compound & space group & system & functional & remark & result \\
\hline
GaN & - & gallium self-interstitial neighboring calcium substituting for gallium (Ga$_\text{i}$–Ca$_\text{Ga}$) & hybrid DFT (HSE06) & - & magnetic moment (q = +2) 0 Bohr magnetons; magnetic moment (q = 0) 0 Bohr magnetons \\
zircon-type HfSiO$_4$ & - & fluorine substituting for oxygen (F$_\text{O}$) & hybrid DFT (HSE06) & - & magnetic moment (q = +1) 0 Bohr magnetons \\
AlN & - & lithium substituting for aluminum neighboring hafnium substituting for aluminum (Li$_\text{Al}$–Hf$_\text{Al}$) & hybrid DFT (HSE06) & - & magnetic moment (q = +1) 2 Bohr magnetons; magnetic moment (q = 0) 1 Bohr magnetons; magnetic moment (q = -1) 0 Bohr magnetons \\
Si & - & substitutional zinc impurity neighboring a substitutional aluminum impurity (Zn$_\text{Si}$–Al$_\text{Si}$) & hybrid DFT (HSE06) & - & magnetic moment (q = 0) 1 Bohr magnetons; magnetic moment (q = -1) 0 Bohr magnetons \\
monoclinic HfO$_2$ & #14 & tantalum substituting for hafnium neighboring nitrogen substituting for oxygen (Ta$_\text{Hf}$–N$_\text{O}$) & hybrid DFT (HSE06) & - & magnetic moment (q = +3) 1 Bohr magnetons; magnetic moment (q = 0) 0 Bohr magnetons; magnetic moment (q = -1) 1 Bohr magnetons; magnetic moment (q = -2) 2 Bohr magnetons \\
rhombohedral AlLaO$_3$ & - & nitrogen substituting for oxygen neighboring nitrogen substituting for oxygen (N$_\text{O}$–N$_\text{O}$) & hybrid DFT (HSE06) & - & magnetic moment (q = +4) 0 Bohr magnetons; magnetic moment (q = +3) 1 Bohr magnetons; magnetic moment (q = +2) 2 Bohr magnetons; magnetic moment (q = +1) 1 Bohr magnetons; magnetic moment (q = 0) 0 Bohr magnetons; magnetic moment (q = -2) 0 Bohr magnetons \\
β-Ga$_2$O$_3$ & - & oxygen self-interstitial neighboring the oxygen self-interstitial (O$_\text{i}$–O$_\text{i}$) & hybrid DFT (HSE06) & - & magnetic moment (q = +2) 0 Bohr magnetons; magnetic moment (q = 0) 0 Bohr magnetons; magnetic moment (q = -2) 0 Bohr magnetons \\
ZrHfO$_4$ & #7 & lanthanum substituting for hafnium neighboring lanthanum substituting for hafnium (La$_\text{Hf}$–La$_\text{Hf}$), an ordered alloy & hybrid DFT (HSE06) & the host may rearrange around La_Hf–La_Hf(0); La_Hf–La_Hf can rearrange into a lower defect & magnetic moment (q = 0) 0 Bohr magnetons \\
hexagonal La2O3 & P-3m1 & C on La's site & hybrid DFT (HSE06) & C_La can rearrange into a lower defect; the host may rearrange around C_La(-4) & magnetic moment (q = -4) 1 Bohr magnetons \\
tungstenite (WS$_2$) & #194 & tungsten vacancy defect neighboring chlorine substituting for sulfur (v$_\text{W}$–Cl$_\text{S}$) & hybrid DFT (HSE06) & another spin is within 0.1 eV & magnetic moment (q = -1) 2 Bohr magnetons \\
cubic In$_2$O$_3$ & - & nitrogen substituting for oxygen neighboring germanium substituting for indium (N$_\text{O}$–Ge$_\text{In}$) & hybrid DFT (HSE06) & - & magnetic moment (q = +3) 1 Bohr magnetons; magnetic moment (q = 0) 0 Bohr magnetons \\
ZnGaInO$_4$ & #10 & interstitial hydrogen atom neighboring an indium vacancy defect (H$_\text{i}$–v$_\text{In}$), an ordered alloy & hybrid DFT (HSE06) & - & magnetic moment (q = -1) 1 Bohr magnetons; magnetic moment (q = -2) 0 Bohr magnetons \\
diamond-cubic Ge & Fd-3m & S on Ge's site next to S on Ge's site & hybrid DFT (HSE06) & - & magnetic moment (q = +2) 0 Bohr magnetons \\
4H-SiC & - & nitrogen substituting for carbon neighboring beryllium substituting for silicon (N$_\text{C}$–Be$_\text{Si}$) & hybrid DFT (HSE06) & - & magnetic moment (q = 0) 1 Bohr magnetons; magnetic moment (q = -1) 0 Bohr magnetons \\
rutile GeO2 & P42/mnm & Al on Ge's site & hybrid DFT (HSE06) & - & magnetic moment (q = 0) 1 Bohr magnetons; magnetic moment (q = -1) 0 Bohr magnetons \\
2H-WSe$_2$ & - & tungsten vacancy defect neighboring molybdenum substituting for tungsten (v$_\text{W}$–Mo$_\text{W}$) & hybrid DFT (HSE06) & another spin is within 0.1 eV & magnetic moment (q = 0) 4 Bohr magnetons; magnetic moment (q = -1) 3 Bohr magnetons; magnetic moment (q = -2) 2 Bohr magnetons; magnetic moment (q = -3) 1 Bohr magnetons \\
baddeleyite (ZrO$_2$) & - & oxygen self-interstitial neighboring silicon substituting for zirconium (O$_\text{i}$–Si$_\text{Zr}$) & hybrid DFT (HSE06) & - & magnetic moment (q = +1) 1 Bohr magnetons; magnetic moment (q = 0) 0 Bohr magnetons; magnetic moment (q = -2) 0 Bohr magnetons \\
α-Al2O3 & R-3c & Ga on Al's site next to Zr on Al's site & hybrid DFT (HSE06) & - & magnetic moment (q = +1) 0 Bohr magnetons; magnetic moment (q = -1) 0 Bohr magnetons \\
ZnSe & - & nitrogen substituting for selenium neighboring aluminum substituting for zinc (N$_\text{Se}$–Al$_\text{Zn}$) & hybrid DFT (HSE06) & - & magnetic moment (q = 0) 0 Bohr magnetons \\
beta-Si$_3$N$_4$ & - & titanium substituting for silicon neighboring carbon substituting for silicon (Ti$_\text{Si}$–C$_\text{Si}$) & hybrid DFT (HSE06) & - & magnetic moment (q = +1) 1 Bohr magnetons; magnetic moment (q = 0) 0 Bohr magnetons; magnetic moment (q = -1) 1 Bohr magnetons; magnetic moment (q = -3) 1 Bohr magnetons \\